{"compound": "FeGaSi", "space_group": "F-43m, #216", "method": "PBEsol", "formation energy [eV/atom]": -0.14}
{"compound": "Cu4PtO5", "space_group": "P2/m", "method": "r²SCAN+U", "formation energy [eV/atom]": -0.76}